{"compound": "monoclinic bismuth gallium telluride (BiGaTe)", "space_group": "Cm, No. 8", "system": "substitutional antimony impurity at the tellurium site, site 2a at 0.25 0 0.68, in the growth that favours it most", "method": "r2SCAN+rVV10 with HSE06 band edges", "E_f(q = 0, E_F = E_VBM) [eV]": 0.97, "E_f(q = -1, E_F = E_VBM) [eV]": 1.16}